We ran r2SCAN on RuLa₃Si₃(20-1) surface (space group C2/m) (outermost layer La, subsurface La and La) and found that its workfunction is 2.2 eV.
We ran r2SCAN+rVV10 on Ca₂Ta₂O₇(110) on Si(110) and found that its work of separation per unit area is 1.13 J/m^2, its shortest nearest-neighbor distance across the interface is 1.73 Å and its interfacial dipole energy is -1.35 eV.
When Sn₂PbCs₂Te₄ (space group C2/m) is calculated with PBEsol (remark: doubtful), the electron band mass is 0.26 m₀.
When dilute Ge-site B (B(Ge)) in NiGe₂ (space group Cmce) is calculated with r2SCAN (remark: with a chemical potential of 0.0 eV for the replaced atom), the solution energy E_sol (elemental solute reference) is 1.63 eV.